{"compound": "Mo₂S₃Se", "space_group": "No. 12", "method": "PBE+D3(BJ)", "unit cell volume [Å³]": 430.2, "number of formula units Z": 4}
{"compound": "chromium nitride", "space_group": "No. 194", "method": "MACE-MPA-0 (machine-learned potential)", "volume of the conventional unit cell [Å³]": 65.03, "number of atoms in the cell": 8}
{"compound": "CaIr2SiGe", "space_group": "I4mm", "method": "PET-OMat-S (machine-learned potential)", "unit cell volume [Å³]": 176.2, "number of formula units Z": 2, "volume per atom [Å³]": 17.62}
{"compound": "LaYMgO4", "space_group": "Cmcm", "method": "r2SCAN meta-GGA", "cell volume [Å³]": 360.9, "number of atoms in the cell": 28}